Li₂Pd₄GeSi (P4/mmm) was studied in r2SCAN+rVV10, where its volume per atom equals 13.2 Å3/atom.
Within WC, RuCu₄Al₅ (P4/mmm) (remark: doubtful: it includes the strain energy of another functional's geometry) is found to have an E_form of -0.32 eV/atom.
Within DFT-r2SCAN, Y₃CoSi₃ (C2/m) is found to have a volume per atom of 19.7 Å3/atom.
HfNiPdGa (F-43m) was studied in DFT-r2SCAN, where its rigidity modulus equals 16.9 GPa, its elastic modulus equals 49.1 GPa, its Poisson ratio (ν) equals 0.45, its density equals 11.4 g cm⁻³, its bulk modulus equals 170 GPa and its universal elastic anisotropy index equals 0.11.
La₂RhAgC (P4/mmm) was studied in DFT-r2SCAN, where its per-atom electron population of the occupied La(5d) states equals 2.1, its E_F-referenced center of mass of the occupied La 5d partial DOS equals -2.27 eV, its per-atom electron population of the occupied La(4f) states equals 0.2, its E_F-referenced center of mass of the occupied La 4f partial DOS equals -2.06 eV, its per-atom electron population of the occupied Rh(4d) states equals 8.0 and its E_F-referenced center of mass of the occupied Rh 4d partial DOS equals -2.94 eV.
TiMn₃Pt₁₂ (P4/mmm) was studied in DFT-r2SCAN, where its DOS at the Fermi level equals 0.72 per eV per atom.
Within DFT-r2SCAN, SrPdV2O8 (P-3m1) (remark: has imaginary modes) is found to have a wavenumber of the most imaginary phonon mode of -90 1/cm, a phonon cutoff frequency of 991 1/cm and a frequency of the uppermost LO branch as q → 0 of 991 1/cm.
Within r2SCAN+rVV10, Cs₃AuIBr (P2₁/m) is found to have an absolute value of the nuclear quadrupole coupling constant of bromine of 11.2 MHz and a highest pure quadrupole resonance frequency of bromine of 6.08 MHz.
Within PET-OMAD-S (machine-learned potential), Pt₂CdCu (P4mm) is found to have a lowest optical phonon frequency at Γ (imaginary shown as negative) of 77.65 1/cm.
Within DFT-r2SCAN, a random alloy of Al0.75B0.25N (P63mc) is found to have an E_form of -1.36 eV/atom.
A random alloy of Cu₂Zn₀.₂₅Mg₀.₇₅SiSe₄ (Pmn2₁) was studied in DFT-HSE06, where its theoretical energy gap equals 1.98 eV.
KLaCl4 (P4/mmm) (on the lattice of KLaBr4) was studied in DFT-HSE06, where its single-crystal elastic constant C33 equals 20.07 GPa, its single-crystal elastic constant C44 equals 2.70 GPa and its ν_H equals 0.250.
Within DFT-r2SCAN, Hf₆MnP₂ (P-62m) is found to have an average partial charge on hafnium by Bader partitioning of 0.98 e, an average partial charge on manganese by Bader partitioning of -1.85 e and an average partial charge on phosphorus by Bader partitioning of -2.00 e.
InSn (P2₁/m) was studied in DFT-r2SCAN, where its V_zz at the In nucleus equals -5.71 ×10²¹ V/m², its asymmetry parameter of the electric field gradient at In equals 0.02, its absolute value of the nuclear quadrupole coupling constant of indium equals 107 MHz, its highest pure quadrupole resonance frequency of indium equals 17.8 MHz, its V_zz at the Sn nucleus equals -5.84 ×10²¹ V/m² and its asymmetry parameter of the electric field gradient at Sn equals 0.07.
a face-centered cubic Al(110)/zircon-type NbBO₄(100) stack was studied in r2SCAN+rVV10, where its shortest interatomic distance across the interface equals 1.77 angstrom and its interface dipole Δ equals -0.808 eV.
A complex of Sn on the Ga site and an O interstitial in β-Ga₂O₃ was studied in DFT-HSE06 (remark: shallow levels aren't counted), where its highest charge state in which the defect is stable equals 2 e and its minimum stable charge equals -1 e.
SrCrO(BO₃) (Pnma) was studied in r2SCAN+U, where its rigidity modulus equals 68 GPa and its elastic modulus equals 174 GPa.
Within r2SCAN+rVV10, a SiO₂(101) (P4₁2₁2)/hexagonal MoSe₂(0001) stack is found to have a work of separation (WoS) of 0.345 J/m2, a shortest interatomic distance across the interface of 2.60 angstrom and an interface dipole Δ of 1.95 eV.
K5AuO2Se (P4/mmm) was studied in DFT-HSE06, where its theoretical smallest direct gap equals 2.71 eV, its bandgap calculated with spin–orbit coupling (SOC) equals 2.45 eV and its theoretical min. direct gap (incl. SOC) equals 2.65 eV.
Ru in an interstitial position in 2H-WSe₂ was studied in DD-RSH-CAM, where its zero-phonon line energy E_ZPL for capture of a hole by the defect with charge 0 equals 0.81 eV, its Franck-Condon shift d_FC for capture of a hole by a center of charge 0 equals 0.13 eV, its average phonon energy for hole capture in charge state 0 equals 24 meV, its lower bound on the Huang–Rhys factor S for hole capture in charge state 0 equals 5.6, its classical barrier height E_b for nonradiative h⁺ capture at q = 0 equals 0.87 eV and its free-to-bound emission peak (radiative hole capture, initial q = 0) equals 0.68 eV.
Within r2SCAN+rVV10 with HSE06 band edges, rhombohedral Al₂O₃(0001) on cubic SrF₂(111) is found to have a valence-band edge of Al₂O₃ above that of SrF₂ of 2.28 eV and a conduction-band edge of Al₂O₃ above that of SrF₂ of 1.40 eV.
Within HSE06 + SOC, holes in Ba₃Y₄O₉ (R32) (remark: The holes are so heavy that they may hop rather than move in bands, which the calculation assumes) is found to have a thermoelectric power at 900 K and a carrier density of 1e+18 cm⁻³ of 872 uV/K, a thermoelectric power at 900 K and a carrier density of 1e+19 cm⁻³ of 674 uV/K, a thermoelectric power at 900 K and a carrier density of 1e+20 cm⁻³ of 476 uV/K and a thermoelectric power at 900 K and a carrier density of 1e+21 cm⁻³ of 280 uV/K.
Within DFT-r2SCAN, Ga-jadeite (NaGaSi₂O₆) (remark: without LO-TO splitting) is found to have an ω_max(Γ) of 1062 1/cm.
Within HSE06+D3(BJ), AlGaSnI6 (R3) (+0.5% uniaxial strain along [1-100]) is found to have a lowest optical phonon frequency at Γ (imaginary shown as negative) of 25.14 1/cm.